r²SCAN run on cubic Rh6Ga2B (space group Fm-3m, #225) finished: G = 87.9 GPa, Young's modulus = 234 GPa, Poisson's ratio (μ) = 0.33, theoretical density = 10.6 g/cm^3, B = 231 GPa, universal anisotropic index = 0.22
r²SCAN+U run on MnV3Sb2(PO4)6 (space group P1) finished: G = 27.6 GPa, Young's modulus = 71.0 GPa, Poisson's ratio (μ) = 0.29, theoretical density = 3.58 g/cm^3, B = 55.2 GPa, universal anisotropic index = 1.6
r²SCAN run on cubic PtSbP (space group P213, #198) finished: G = 94.2 GPa, Young's modulus = 233 GPa, Poisson's ratio (μ) = 0.24, theoretical density = 10.1 g/cm^3, B = 147 GPa, universal anisotropic index = 0.30
r²SCAN run on orthorhombic FeCo5 (space group Cmmm, #65) finished: G = 78.3 GPa, Young's modulus = 208 GPa, Poisson's ratio (μ) = 0.33, theoretical density = 8.83 g/cm^3, B = 204 GPa, universal anisotropic index = 3.2
r²SCAN run on TaFeRhPt (space group Pmmm) finished: G = 132 GPa, Young's modulus = 336 GPa, Poisson's ratio (μ) = 0.27, theoretical density = 15.4 g/cm^3, B = 246 GPa, universal anisotropic index = 0.59
r²SCAN+rVV10 run on tetragonal Sr2PtN2 (space group I4/mmm, #139) finished: G = 45 GPa, Young's modulus = 114 GPa
r²SCAN run on orthorhombic CaYNi2Si4 (space group Amm2, #38) finished: G = 67.4 GPa, Young's modulus = 169 GPa, Poisson's ratio (μ) = 0.25, theoretical density = 4.54 g/cm^3, B = 114 GPa, universal anisotropic index = 0.27
r²SCAN+rVV10 run on hexagonal BaCu2Zn3 (space group P6/mmm, #191) finished: G = 25 GPa, Young's modulus = 67 GPa
r²SCAN+D4 run on brucite-type cadmium hydroxide finished: G = 26 GPa, Young's modulus = 66 GPa
r²SCAN run on Bi2TeO5 (space group P21/c) finished: G = 21.9 GPa, Young's modulus = 55.1 GPa, Poisson's ratio (μ) = 0.26, theoretical density = 7.74 g/cm^3, B = 30.0 GPa, universal anisotropic index = 1.7 [observed: Bi2TeO5 (smirnite, Aem2): density = 7.78 g/cm³ (specific gravity)]
r²SCAN run on BaSrMgSi2O7 (space group P21) finished: G = 45.6 GPa, Young's modulus = 117 GPa, Poisson's ratio (μ) = 0.29, theoretical density = 3.98 g/cm^3, B = 91.7 GPa, universal anisotropic index = 0.07